Calculated properties

orthorhombic Nb3AlC (Cmcm); the RPA on formation and cohesion (on r²SCAN's orbitals); formation energy in the random phase approximation -0.52 eV atom⁻¹; cohesive energy in the random-phase approximation 6.76 eV atom⁻¹
CaLaMgTaO6 (Pc); the RPA on formation and cohesion (on r²SCAN's orbitals); formation energy in the random phase approximation -3.38 eV atom⁻¹
tetragonal Tl2HgSnSe4 (I-42m); the RPA on formation and cohesion (on r²SCAN's orbitals) (remark: from white Sn); formation energy in the random phase approximation -0.45 eV atom⁻¹